Calculations on Li3CoF5 (P3) with r2SCAN+U yield a volume of 9.4 Å3/atom.
Calculations on LiSc<sub>2</sub>Ir (Fm-3m) with DFT-r2SCAN yield a volume of 17.3 Å3/atom.